r²SCAN gives triclinic Zn6VO16P3 (P1, no. 1) a shear modulus of elasticity of 24.0 GPa, a Young's modulus (Y) of 58.4 GPa, a Poisson's ratio σ of 0.22, a mass density of 3.91 g/cm^3, an incompressibility K of 33.1 GPa and a universal elastic anisotropy index of 0.52. r²SCAN predicts that tetragonal Pd4CaSi4 (P42/nmc, no. 137) has a PDOS(E_F) of calcium 3d orbitals per eV per atom of Ca of 0.28, a PDOS(E_F) of palladium 4d orbitals per eV per atom of Pd of 0.20 and a PDOS(E_F) of silicon 3p orbitals per eV per atom of Si of 0.31.